DFT results

Compound & Space group & Theory & Result \\
\hline
Nd2Ni2GeSi & P-6m2 & PET-OMat-S (machine-learned potential) & cell volume 120.0 Å³; number of formula units Z 1 \\
Mn$_2$GaAlPb$_2$ & P4mm, No. 99 & MACE-MPA-0 (machine-learned potential) & cell volume V 120.1 Å³; number of formula units Z 1 \\